{"formula": "monoclinic Tl4HClBr2", "sg": "P2/m", "xc": "PBEsol", "hole mass (harmonic mean over directions) [m_e]": 0.464, "shear modulus (Hill average) [GPa]": 6.57, "Young's modulus (Hill average) [GPa]": 17.74, "Poisson's ratio (Hill average)": 0.349, "longitudinal speed of sound in a polycrystal [km/s]": 2.008}
{"formula": "Ga2Al3P3As2", "sg": "Imm2", "xc": "PBEsol", "hole mass (harmonic mean over directions) [m_e]": 0.284, "shear modulus (Hill average) [GPa]": 45.31, "Young's modulus (Hill average) [GPa]": 114.3, "Poisson's ratio (Hill average)": 0.261, "Vickers hardness (empirical estimate) [GPa]": 6.842}